Within DFT-r2SCAN, Mg6AuAl2 [P-62m] is found to have a bare conduction-electron plasma energy Ep of 5.42 eV, a lowest of the three principal unscreened plasma energies of 4.91 eV, a lowest plasmon energy of 11.47 eV, a quasi-static Q_LSPR (−ε1/ε2) at 633 nm of 1.1, an absorptance averaged over the solar spectrum in the opaque limit of 20 % and a daylight transmittance of a 10 nm film of 15 %.
Ta2WS6 [C2/m, monoclinic] was studied in r²SCAN+rVV10, where its bare conduction-electron plasma energy Ep equals 1.84 eV, its lowest of the three principal unscreened plasma energies equals 0.98 eV, its lowest plasmon energy equals 21.94 eV, its absorptance averaged over the solar spectrum in the opaque limit equals 63 %, its daylight transmittance of a 10 nm film equals 30 % and its hyperbolic window width equals 0.31 eV.
SrAgTe2 [I4/mmm, tetragonal] was studied in r²SCAN+rVV10, where its bare conduction-electron plasma energy Ep equals 4.38 eV, its lowest of the three principal unscreened plasma energies equals 0.08 eV, its lowest plasmon energy equals 1.92 eV, its width of the transparency window above the plasmon equals 0.00 eV, its absorptance averaged over the solar spectrum in the opaque limit equals 55 % and its daylight transmittance of a 10 nm film equals 75 %.
Within DFT-r2SCAN, Ca2Rh3IrGa4 [P-4m2, tetragonal] is found to have a bare conduction-electron plasma energy Ep of 3.69 eV, a lowest of the three principal unscreened plasma energies of 2.61 eV, a lowest plasmon energy of 13.25 eV, a quasi-static Q_LSPR (−ε1/ε2) at 633 nm of 0.41, an absorptance averaged over the solar spectrum in the opaque limit of 37 % and a daylight transmittance of a 10 nm film of 27 %.
CaInSb [I4/mmm, tetragonal] was studied in r²SCAN+rVV10, where its bare conduction-electron plasma energy Ep equals 3.60 eV, its lowest of the three principal unscreened plasma energies equals 2.94 eV, its lowest plasmon energy equals 12.47 eV, its quasi-static Q_LSPR (−ε1/ε2) at 633 nm equals 0.31, its absorptance averaged over the solar spectrum in the opaque limit equals 42 % and its daylight transmittance of a 10 nm film equals 26 %.
ScCo2SiB [I4mm, tetragonal] was studied in DFT-r2SCAN, where its bare conduction-electron plasma energy Ep equals 4.98 eV, its lowest of the three principal unscreened plasma energies equals 4.28 eV, its lowest plasmon energy equals 8.06 eV, its quasi-static Q_LSPR (−ε1/ε2) at 633 nm equals 0.17, its absorptance averaged over the solar spectrum in the opaque limit equals 43 % and its daylight transmittance of a 10 nm film equals 30 %.
Within DFT-r2SCAN, PdPt2B [Cmcm] is found to have a bare conduction-electron plasma energy Ep of 5.03 eV, a lowest of the three principal unscreened plasma energies of 4.55 eV, a quasi-static Q_LSPR (−ε1/ε2) at 633 nm of 0.32, an absorptance averaged over the solar spectrum in the opaque limit of 36 %, a daylight transmittance of a 10 nm film of 24 % and an average interband ε₂ between 800 and 2500 nm of 44.
CaLa2Bi9 [P4/mmm, tetragonal] was studied in r²SCAN+rVV10, where its bare conduction-electron plasma energy Ep equals 5.66 eV, its lowest of the three principal unscreened plasma energies equals 5.19 eV, its lowest plasmon energy equals 13.51 eV, its quasi-static Q_LSPR (−ε1/ε2) at 633 nm equals 0.78, its absorptance averaged over the solar spectrum in the opaque limit equals 28 % and its daylight transmittance of a 10 nm film equals 20 %.
Within DFT-r2SCAN, V2CrMn [P4/mmm, tetragonal] is found to have a bare conduction-electron plasma energy Ep of 5.08 eV, a lowest of the three principal unscreened plasma energies of 5.03 eV, a lowest plasmon energy of 10.24 eV, an absorptance averaged over the solar spectrum in the opaque limit of 44 %, a daylight transmittance of a 10 nm film of 19 % and a hyperbolic window width of 0.00 eV.
Within DFT-r2SCAN, Sr8PdGe2 [C2/m] is found to have a bare conduction-electron plasma energy Ep of 1.53 eV, a lowest of the three principal unscreened plasma energies of 1.28 eV, a lowest plasmon energy of 8.91 eV, an absorptance averaged over the solar spectrum in the opaque limit of 53 %, a daylight transmittance of a 10 nm film of 40 % and a hyperbolic window width of 0.00 eV.
WNi2Rh3 [Cmmm, orthorhombic] was studied in DFT-r2SCAN, where its bare conduction-electron plasma energy Ep equals 4.68 eV, its lowest of the three principal unscreened plasma energies equals 4.16 eV, its quasi-static Q_LSPR (−ε1/ε2) at 633 nm equals 0.15, its absorptance averaged over the solar spectrum in the opaque limit equals 32 %, its daylight transmittance of a 10 nm film equals 10 % and its hyperbolic window width equals 0.00 eV.
Within DFT-r2SCAN, Y3GaOS [P21/m] is found to have a bare conduction-electron plasma energy Ep of 2.47 eV, a lowest of the three principal unscreened plasma energies of 1.55 eV, a lowest plasmon energy of 14.28 eV, an absorptance averaged over the solar spectrum in the opaque limit of 58 %, a daylight transmittance of a 10 nm film of 44 % and a hyperbolic window width of 0.00 eV.
Within DFT-r2SCAN, HfPdAg [P4/nmm] is found to have a bare conduction-electron plasma energy Ep of 4.11 eV, a lowest of the three principal unscreened plasma energies of 3.36 eV, a lowest plasmon energy of 11.40 eV, an absorptance averaged over the solar spectrum in the opaque limit of 53 %, a daylight transmittance of a 10 nm film of 28 % and a hyperbolic window width of 0.00 eV.
HfPt5 [Cmmm, orthorhombic] was studied in DFT-r2SCAN, where its bare conduction-electron plasma energy Ep equals 4.71 eV, its lowest of the three principal unscreened plasma energies equals 3.95 eV, its absorptance averaged over the solar spectrum in the opaque limit equals 39 %, its daylight transmittance of a 10 nm film equals 16 %, its hyperbolic window width equals 0.00 eV and its average interband ε₂ between 800 and 2500 nm equals 39.
Within DFT-r2SCAN, Ta4C2PS [P-6m2, hexagonal] is found to have a bare conduction-electron plasma energy Ep of 5.03 eV, a lowest of the three principal unscreened plasma energies of 3.48 eV, a lowest plasmon energy of 22.93 eV, a quasi-static Q_LSPR (−ε1/ε2) at 633 nm of 0.45, an absorptance averaged over the solar spectrum in the opaque limit of 38 % and a daylight transmittance of a 10 nm film of 30 %.
Within DFT-r2SCAN, CeNi [Cmcm, orthorhombic] is found to have a bare conduction-electron plasma energy Ep of 3.92 eV, a lowest of the three principal unscreened plasma energies of 3.24 eV, a lowest plasmon energy of 13.02 eV, a quasi-static Q_LSPR (−ε1/ε2) at 633 nm of 0.05, an absorptance averaged over the solar spectrum in the opaque limit of 41 % and a daylight transmittance of a 10 nm film of 20 %.
Sr2Au5Ga3 [P-4m2] was studied in DFT-r2SCAN, where its bare conduction-electron plasma energy Ep equals 4.89 eV, its lowest of the three principal unscreened plasma energies equals 2.50 eV, its lowest plasmon energy equals 8.39 eV, its quasi-static Q_LSPR (−ε1/ε2) at 633 nm equals 0.71, its absorptance averaged over the solar spectrum in the opaque limit equals 33 % and its daylight transmittance of a 10 nm film equals 29 %.
AcRh2Sn [R-3m, rhombohedral] was studied in DFT-r2SCAN, where its bare conduction-electron plasma energy Ep equals 3.99 eV, its lowest of the three principal unscreened plasma energies equals 2.85 eV, its lowest plasmon energy equals 11.49 eV, its absorptance averaged over the solar spectrum in the opaque limit equals 43 %, its daylight transmittance of a 10 nm film equals 25 % and its hyperbolic window width equals 0.00 eV.
Within DFT-r2SCAN, CrFeCoSi [F-43m, cubic] is found to have a bare conduction-electron plasma energy Ep of 2.34 eV, a lowest plasmon energy of 21.77 eV, an absorptance averaged over the solar spectrum in the opaque limit of 48 %, a daylight transmittance of a 10 nm film of 18 % and an average interband ε₂ between 800 and 2500 nm of 25.
Fe6GaSi [P4/mmm, tetragonal] was studied in DFT-r2SCAN, where its bare conduction-electron plasma energy Ep equals 5.79 eV, its lowest of the three principal unscreened plasma energies equals 5.47 eV, its absorptance averaged over the solar spectrum in the opaque limit equals 39 %, its daylight transmittance of a 10 nm film equals 25 % and its average interband ε₂ between 800 and 2500 nm equals 23.
Within DFT-r2SCAN, LaGaN [Cmcm, orthorhombic] is found to have a bare conduction-electron plasma energy Ep of 4.15 eV, a lowest of the three principal unscreened plasma energies of 1.76 eV, a lowest plasmon energy of 11.59 eV, an absorptance averaged over the solar spectrum in the opaque limit of 52 %, a daylight transmittance of a 10 nm film of 50 % and a hyperbolic window width of 1.17 eV.
LaZr2Ag [P4mm, tetragonal] was studied in DFT-r2SCAN, where its bare conduction-electron plasma energy Ep equals 3.69 eV, its lowest of the three principal unscreened plasma energies equals 3.11 eV, its lowest plasmon energy equals 12.13 eV, its quasi-static Q_LSPR (−ε1/ε2) at 633 nm equals 0.27, its absorptance averaged over the solar spectrum in the opaque limit equals 35 % and its daylight transmittance of a 10 nm film equals 21 %.
LiPt [P-6m2, hexagonal] was studied in DFT-r2SCAN, where its bare conduction-electron plasma energy Ep equals 7.03 eV, its lowest of the three principal unscreened plasma energies equals 3.46 eV, its lowest plasmon energy equals 10.75 eV, its quasi-static Q_LSPR (−ε1/ε2) at 633 nm equals 1.1 and its absorptance averaged over the solar spectrum in the opaque limit equals 37 %.
MgPd2Cu [I4/mmm, tetragonal] was studied in DFT-r2SCAN, where its bare conduction-electron plasma energy Ep equals 5.36 eV, its lowest of the three principal unscreened plasma energies equals 5.16 eV, its quasi-static Q_LSPR (−ε1/ε2) at 633 nm equals 0.57, its absorptance averaged over the solar spectrum in the opaque limit equals 35 %, its daylight transmittance of a 10 nm film equals 29 % and its hyperbolic window width equals 0.00 eV.
Within DFT-r2SCAN, Y6Au5 [Immm, orthorhombic] is found to have a bare conduction-electron plasma energy Ep of 3.19 eV, a lowest of the three principal unscreened plasma energies of 2.50 eV, a lowest plasmon energy of 12.07 eV, a quasi-static Q_LSPR (−ε1/ε2) at 633 nm of 0.72, an absorptance averaged over the solar spectrum in the opaque limit of 38 % and a daylight transmittance of a 10 nm film of 50 %.
Zr6MnSi2 [P-62m] was studied in DFT-r2SCAN, where its bare conduction-electron plasma energy Ep equals 2.54 eV, its lowest of the three principal unscreened plasma energies equals 2.02 eV, its lowest plasmon energy equals 16.88 eV, its quasi-static Q_LSPR (−ε1/ε2) at 633 nm equals 0.04, its absorptance averaged over the solar spectrum in the opaque limit equals 42 % and its daylight transmittance of a 10 nm film equals 24 %.
Within DFT-r2SCAN, Nb3Ni20B6 [Fm-3m, cubic] is found to have a bare conduction-electron plasma energy Ep of 2.38 eV, a lowest plasmon energy of 20.28 eV, a quasi-static Q_LSPR (−ε1/ε2) at 633 nm of 0.10, an absorptance averaged over the solar spectrum in the opaque limit of 40 %, a daylight transmittance of a 10 nm film of 17 % and an average interband ε₂ between 800 and 2500 nm of 44.
Within DFT-r2SCAN, Pt12Sn3Bi [P4/mmm, tetragonal] is found to have a bare conduction-electron plasma energy Ep of 2.37 eV, a lowest of the three principal unscreened plasma energies of 1.96 eV, a lowest plasmon energy of 22.05 eV, an absorptance averaged over the solar spectrum in the opaque limit of 44 %, a daylight transmittance of a 10 nm film of 12 % and a hyperbolic window width of 0.00 eV.
Within DFT-r2SCAN, Cu6Ag [I4/mmm] is found to have a bare conduction-electron plasma energy Ep of 8.75 eV, a lowest of the three principal unscreened plasma energies of 8.49 eV, a quasi-static Q_LSPR (−ε1/ε2) at 633 nm of 1.4, an absorptance averaged over the solar spectrum in the opaque limit of 19 %, a daylight transmittance of a 10 nm film of 41 % and a hyperbolic window width of 0.00 eV.
MgGaSn2 [Cmmm, orthorhombic] was studied in DFT-r2SCAN, where its bare conduction-electron plasma energy Ep equals 9.26 eV, its lowest of the three principal unscreened plasma energies equals 8.37 eV, its lowest plasmon energy equals 13.20 eV, its quasi-static Q_LSPR (−ε1/ε2) at 633 nm equals 1.8, its absorptance averaged over the solar spectrum in the opaque limit equals 15 % and its daylight transmittance of a 10 nm film equals 14 %.
KPt2Pb2 [C2/m, monoclinic] was studied in DFT-r2SCAN, where its bare conduction-electron plasma energy Ep equals 3.82 eV, its lowest of the three principal unscreened plasma energies equals 2.99 eV, its lowest plasmon energy equals 10.74 eV, its quasi-static Q_LSPR (−ε1/ε2) at 633 nm equals 0.29, its absorptance averaged over the solar spectrum in the opaque limit equals 43 % and its daylight transmittance of a 10 nm film equals 33 %.
Y2SiB3 [Fmmm, orthorhombic] was studied in DFT-r2SCAN, where its bare conduction-electron plasma energy Ep equals 4.57 eV, its lowest of the three principal unscreened plasma energies equals 4.11 eV, its lowest plasmon energy equals 17.55 eV, its absorptance averaged over the solar spectrum in the opaque limit equals 53 %, its daylight transmittance of a 10 nm film equals 30 % and its hyperbolic window width equals 0.00 eV.